{"formula": "Al2O3-SiO2 glass (49.3 mol% Al2O3, balance SiO2)", "xc": "r2SCAN", "remark": "a learned potential made the glass", "dielectric constant κ (static)": 7.084}
{"formula": "In2O3-SnO2-ZnO-Ga2O3 glass (26.5 mol% SnO2, 26.5 mol% ZnO and 3.7 mol% Ga2O3, balance In2O3)", "xc": "r2SCAN", "remark": "a learned potential made the glass", "dielectric constant κ (static)": 16.0}
{"formula": "Si0.22B0.37N0.25H0.16 glass (density 2.419 g/cm³)", "xc": "r2SCAN", "remark": "a learned potential made the glass", "dielectric constant κ (static)": 10.526}
{"formula": "amorphous Nb41Ti38Ta21 oxide", "xc": "r2SCAN", "remark": "a learned potential made the glass", "dielectric constant κ (static)": 26.325}
{"formula": "Si0.33C0.61H0.06 glass (density 2.788 g/cm³)", "xc": "r2SCAN", "remark": "a learned potential made the glass", "dielectric constant κ (static)": 13.969}
{"formula": "amorphous Sn73Ga17In10 oxide", "xc": "r2SCAN", "remark": "a learned potential made the glass", "dielectric constant κ (static)": 14.005}
{"formula": "Te63Ga18Ge14As5 glass", "xc": "r2SCAN", "remark": "a learned potential made the glass", "dielectric constant κ (static)": 21.5}
{"formula": "SiO2-BaO glass (25 mol% BaO, balance SiO2)", "xc": "r2SCAN", "remark": "a learned potential made the glass", "dielectric constant κ (static)": 7.074}
{"formula": "IGZO glass (In:Zn:Ga = 54:39:7)", "xc": "r2SCAN", "remark": "a learned potential made the glass", "dielectric constant κ (static)": 15.435}
{"formula": "amorphous As13Se56S31", "xc": "r2SCAN", "remark": "a learned potential made the glass", "dielectric constant κ (static)": 7.127}
{"formula": "HfO2/Al2O3/In2O3-doped ZnO glass (9.8 mol% HfO2, 6 mol% Al2O3 and 2.7 mol% In2O3)", "xc": "r2SCAN", "remark": "a learned potential made the glass", "dielectric constant κ (static)": 13.179}
{"formula": "amorphous Ge15P10Se40Te35", "xc": "r2SCAN+rVV10", "remark": "a learned potential made the glass", "static dielectric constant κ": 17.6}
{"formula": "Ta2O5-Lu2O3-Al2O3 glass (29 mol% Lu2O3 and 19 mol% Al2O3, balance Ta2O5)", "xc": "r2SCAN", "remark": "a learned potential made the glass", "dielectric constant κ (static)": 16.238}
{"formula": "amorphous Ge21Sb12Te67", "xc": "r2SCAN", "remark": "a learned potential made the glass", "dielectric constant κ (static)": 34.716}
{"formula": "amorphous Sb34Ge17Se49", "xc": "r2SCAN", "remark": "a learned potential made the glass", "dielectric constant κ (static)": 23.709}
{"formula": "amorphous In52Ga34W14 oxide", "xc": "r2SCAN", "remark": "a learned potential made the glass", "dielectric constant κ (static)": 13.458}